Q: What does r²SCAN+rVV10 give for Zn9Be2Mn2As2Te10 in P-4m2?
A: The unit cell volume is 637.0 Å³ and the number of formula units Z is 1.

Task: estimate the rVV10 result for ZnSb2Se in R3m.
Answer: conventional cell volume (hexagonal axes, Z = 3) 360.4 Å³ and volume per atom 30.04 Å³

Q: What does r2SCAN give for La2CdO2Se2 in P4_2/nmc?
A: The volume of the unit cell is 311.9 Å³, the number of formula units Z is 2 and the volume per atom is 22.28 Å³.

Q: What does HSE06 give for SbGaS3 in R3c?
A: The unit cell volume (hexagonal axes, Z = 6) is 681.0 Å³.

Q: What does r2SCAN give for Nb3Rh in Fm-3m?
A: The cell volume is 267.4 Å³ and the number of atoms in the cell is 16.

Q: What does r2SCAN give for Mo3WOs2Te8 in P1?
A: The unit-cell volume is 364.6 Å³ and the number of formula units Z is 1.

Task: estimate the PBEsol result for IrPt in P-3m1.
Answer: unit cell volume 117.0 Å³ and number of formula units Z 4

Task: estimate the r²SCAN+U result for NiPd2F6 in P4_2/mnm.
Answer: unit cell volume 234.9 Å³, number of atoms in the cell 18 and volume per atom 13.05 Å³

Q: What does PET-OMat-S (machine-learned potential) give for HfTi2N3 in I4/mmm?
A: The volume of the conventional unit cell (Z = 2) is 125.3 Å³.

Q: What does PBE give for CsSO3 in P63mc?
A: The volume of the unit cell (20 atoms) is 451.6 Å³.

Task: estimate the r2SCAN result for CuBe3AlO5 in R3m.
Answer: volume of the conventional unit cell (hexagonal axes) 239.7 Å³, number of formula units Z 3 and volume per atom 7.990 Å³

Task: estimate the r2SCAN result for ZnPbTi4N2 in P-6m2.
Answer: volume of the conventional unit cell 112.3 Å³ and number of formula units Z 1

Q: What does r2SCAN give for ZrPtSi in Pnma?
A: The cell volume (Z = 4) is 196.2 Å³ and the volume per atom is 16.35 Å³.

Task: estimate the PBEsol result for Sr2RhZn in P21/m.
Answer: volume of the conventional unit cell (Z = 2) 217.2 Å³ and volume per atom 27.15 Å³

Task: estimate the r2SCAN result for NaAcPb2S4 in Fmmm.
Answer: cell volume V 857.3 Å³ and number of formula units Z 4

Q: What does r²SCAN+SOC give for Ga3InN4 in P3m1?
A: The volume of the unit cell is 99.04 Å³ and the number of formula units Z is 1.

Q: What does PBEsol give for In6NSb5 in Pmm2?
A: The cell volume (Z = 1) is 366.8 Å³ and the volume per atom is 30.57 Å³.

Q: What does PBEsol give for rock-salt SnP in Fm-3m?
A: The volume of the conventional unit cell is 167.7 Å³ and the number of atoms in the cell is 8.

Task: estimate the r2SCAN result for polydymite (Ni3S4).
Answer: unit cell volume (56 atoms) 836.6 Å³

Task: estimate the r2SCAN result for Mn15Si26 in I-42d.
Answer: unit cell volume (164 atoms) 1919 Å³

Q: What does PBEsol give for Mg4ZnS2SeTe2 in Cm?
A: The volume of the conventional unit cell is 523.8 Å³ and the number of atoms in the cell is 20.

Q: What does PBE give for MoRu in P-6m2?
A: The unit-cell volume is 29.54 Å³ and the number of formula units Z is 1.

Q: What does r2SCAN give for V7Zn in I4/mmm?
A: The cell volume V (16 atoms) is 213.3 Å³.

Task: estimate the PBE+U result for LiGd3GeS7 in P63.
Answer: unit-cell volume 504.0 Å³ and number of formula units Z 2

Task: estimate the r2SCAN result for OsSe2 in Pnnm.
Answer: unit cell volume (6 atoms) 111.3 Å³

Task: estimate the r2SCAN result for YSe2 in P4/nmm.
Answer: unit cell volume (Z = 2) 137.7 Å³ and volume per atom 22.95 Å³

Task: estimate the MACE-MPA-0+D3(BJ) (machine-learned potential) result for Ti2GeO6 in C2.
Answer: unit-cell volume (18 atoms) 298.6 Å³

Task: estimate the SevenNet-0 (machine-learned potential) result for ordered Cd0.5Hg0.5S in Pmn2_1.
Answer: volume of the unit cell 214.0 Å³ and number of atoms in the cell 8

Task: estimate the r2SCAN result for CaPt2In7 in I4/mmm.
Answer: unit cell volume 463.2 Å³ and number of atoms in the cell 20

Task: estimate the PBE result for InN in F-43m.
Answer: conventional cell volume 128.1 Å³ and number of formula units Z 4

Q: What does r²SCAN+rVV10 give for Li3Be2I7 in C2?
A: The cell volume V is 771.6 Å³ and the number of formula units Z is 2.

Task: estimate the r2SCAN result for Sc4AsS3 in Cmmm.
Answer: unit cell volume 295.8 Å³, number of formula units Z 2 and volume per atom 18.49 Å³